crystal & space group & theory & remark & result \\
\hline
orthorhombic Cu$_{2}$ZnGeSe$_{2}$S$_{2}$ & Pmn2$_{1}$ & r2SCAN + spin-orbit coupling & The undoped crystal's own electrons and holes change the coefficient by 10 μV/K or more up to 10¹⁸ per cm³ at 600 K and up to 10¹⁹ at 900 K, and the second set's often at heavier doping and lower temperature too. Those values, of which some even have their sign reversed, hang on the gap, and on giving electrons and holes the same relaxation time. r2SCAN usually makes a gap too narrow. HSE06 gives these bands a gap of 1.45 eV & undoped Seebeck coefficient (a, 600 K) -248 μV/K; undoped Seebeck coefficient (a, 900 K) -210 μV/K; undoped Seebeck coefficient (b, 600 K) -442 μV/K; undoped Seebeck coefficient (b, 900 K) -280 μV/K; undoped Seebeck coefficient (c, 600 K) -462 μV/K; undoped Seebeck coefficient (c, 900 K) -294 μV/K \\
trirutile Bi$_{2}$MgO$_{6}$ & - & r2SCAN + spin-orbit coupling & The undoped crystal's own electrons and holes change the coefficient by 10 μV/K or more up to 10¹⁹ per cm³ at 300 K, up to 10²⁰ at 600 K and up to 10²⁰ at 900 K, and the second set's often at heavier doping and lower temperature too. Those values, of which some even have their sign reversed, hang on the gap, and on giving electrons and holes the same relaxation time. r2SCAN usually makes a gap too narrow. HSE06 gives these bands a gap of 1.09 eV & undoped Seebeck coefficient (300 K) -220 μV/K; undoped Seebeck coefficient (600 K) -144 μV/K; undoped Seebeck coefficient (900 K) -124 μV/K \\
orthorhombic PdPtS$_{2}$ & Pmmm & r2SCAN + spin-orbit coupling & The undoped crystal's own electrons and holes change the coefficient by 10 μV/K or more up to 10¹⁹ per cm³ at 300 K, up to 10²⁰ at 600 K and up to 10²⁰ at 900 K, and the second set's often at heavier doping and lower temperature too. Those values hang on the gap, and on giving electrons and holes the same relaxation time. r2SCAN usually makes a gap too narrow. HSE06 gives these bands a gap of 0.96 eV & undoped Seebeck coefficient (c, 300 K) -198 μV/K; undoped Seebeck coefficient (c, 600 K) -48 μV/K; undoped Seebeck coefficient (c, 900 K) -48 μV/K \\
orthorhombic inverse perovskite Ca$_{3}$GeO & Pnma & r2SCAN + spin-orbit coupling & The undoped crystal's own electrons and holes change the coefficient by 10 μV/K or more up to 10¹⁸ per cm³ at 600 K and up to 10¹⁹ at 900 K, and the second set's often at heavier doping and lower temperature too. Those values hang on the gap, and on giving electrons and holes the same relaxation time. r2SCAN usually makes a gap too narrow. HSE06 gives these bands a gap of 0.65 eV & undoped Seebeck coefficient (c, 600 K) 19 μV/K; undoped Seebeck coefficient (c, 900 K) 33 μV/K \\
triclinic Ca$_{5}$Mo$_{2}$N$_{7}$ & P$\bar{1}$ & r2SCAN + spin-orbit coupling & The undoped crystal's own electrons and holes change the coefficient by 10 μV/K or more up to 10¹⁸ per cm³ at 900 K, and the second set's often at heavier doping and lower temperature too. Those values hang on the gap, and on giving electrons and holes the same relaxation time. r2SCAN usually makes a gap too narrow. HSE06 gives these bands a gap of 2.20 eV; The holes are so heavy that they may hop rather than move in bands, which the calculation assumes & undoped Seebeck coefficient (900 K) -360 μV/K \\
HfCoP & Pnma & HSE06 + spin-orbit coupling & - & undoped Seebeck coefficient (300 K) -27 μV/K; undoped Seebeck coefficient (600 K) -35 μV/K; undoped Seebeck coefficient (900 K) -39 μV/K \\
hexagonal LiNdGe & P$\bar{6}$2m & HSE06 & - & undoped Seebeck coefficient (300 K) -37 μV/K; undoped Seebeck coefficient (600 K) -40 μV/K; undoped Seebeck coefficient (900 K) -32 μV/K \\
tetragonal LiSi & I4$_{1}$/a & HSE06 + spin-orbit coupling & - & undoped Seebeck coefficient (300 K) -79 μV/K; undoped Seebeck coefficient (600 K) -57 μV/K; undoped Seebeck coefficient (900 K) -37 μV/K \\
trigonal Se & P3121 & r2SCAN + spin-orbit coupling & The undoped crystal's own electrons and holes change the coefficient by 10 μV/K or more up to 10¹⁸ per cm³ at 900 K, and the second set's often at heavier doping and lower temperature too. Those values hang on the gap, and on giving electrons and holes the same relaxation time. r2SCAN usually makes a gap too narrow. HSE06 gives these bands a gap of 1.54 eV & undoped Seebeck coefficient (a, 600 K) -169 μV/K; undoped Seebeck coefficient (a, 900 K) -28 μV/K; undoped Seebeck coefficient (c, 600 K) -144 μV/K; undoped Seebeck coefficient (c, 900 K) -23 μV/K \\
monoclinic As$_{2}$TeSe$_{2}$ & C2/m & r2SCAN + spin-orbit coupling & The undoped crystal's own electrons and holes change the coefficient by 10 μV/K or more up to 10¹⁸ per cm³ at 600 K and up to 10¹⁹ at 900 K, and the second set's often at heavier doping and lower temperature too. Those values, of which some even have their sign reversed, hang on the gap, and on giving electrons and holes the same relaxation time. r2SCAN usually makes a gap too narrow. HSE06 gives these bands a gap of 0.91 eV & undoped Seebeck coefficient (600 K) -371 μV/K; undoped Seebeck coefficient (900 K) -278 μV/K \\
monoclinic YP$_{7}$ & P2$_{1}$/c & HSE06 + spin-orbit coupling & - & undoped Seebeck coefficient (best conducting, 600 K) -441 μV/K; undoped Seebeck coefficient (best conducting, 900 K) -382 μV/K; undoped Seebeck coefficient (second, 600 K) 648 μV/K; undoped Seebeck coefficient (second, 900 K) 378 μV/K; undoped Seebeck coefficient (third, 600 K) 49 μV/K; undoped Seebeck coefficient (third, 900 K) 17 μV/K \\
triclinic Sr$_{4}$PdTi$_{3}$O$_{12}$ & P$\bar{1}$ & r2SCAN + spin-orbit coupling & The undoped crystal's own electrons and holes change the coefficient by 10 μV/K or more up to 10¹⁹ per cm³ at 900 K, and the second set's often at heavier doping and lower temperature too. Those values hang on the gap, and on giving electrons and holes the same relaxation time. r2SCAN usually makes a gap too narrow & undoped Seebeck coefficient (best conducting, 600 K) -794 μV/K; undoped Seebeck coefficient (best conducting, 900 K) -539 μV/K; undoped Seebeck coefficient (second, 600 K) -795 μV/K; undoped Seebeck coefficient (second, 900 K) -539 μV/K; undoped Seebeck coefficient (third, 900 K) -329 μV/K \\
rhombohedral GaTe & R$\bar{3}$m & HSE06 + spin-orbit coupling & - & undoped Seebeck coefficient (a, 600 K) -376 μV/K; undoped Seebeck coefficient (a, 900 K) -296 μV/K; undoped Seebeck coefficient (c, 600 K) 239 μV/K; undoped Seebeck coefficient (c, 900 K) 154 μV/K \\
orthorhombic HgCd$_{2}$SeS$_{2}$ & Cmc2$_{1}$ & HSE06 + spin-orbit coupling & - & undoped Seebeck coefficient (900 K) -589 μV/K \\
hexagonal TlMo$_{3}$Te$_{3}$ & P6$_{3}$/m & HSE06 + spin-orbit coupling & - & undoped Seebeck coefficient (a, 300 K) -6 μV/K; undoped Seebeck coefficient (a, 600 K) -18 μV/K; undoped Seebeck coefficient (a, 900 K) -34 μV/K; undoped Seebeck coefficient (c, 300 K) 26 μV/K; undoped Seebeck coefficient (c, 600 K) 8 μV/K; undoped Seebeck coefficient (c, 900 K) 1 μV/K \\
AuGeAs & C2 & HSE06 + spin-orbit coupling & - & undoped Seebeck coefficient (best conducting, 300 K) 190 μV/K; undoped Seebeck coefficient (best conducting, 600 K) 162 μV/K; undoped Seebeck coefficient (best conducting, 900 K) 123 μV/K; undoped Seebeck coefficient (second, 300 K) -526 μV/K; undoped Seebeck coefficient (second, 600 K) -222 μV/K; undoped Seebeck coefficient (second, 900 K) -87 μV/K \\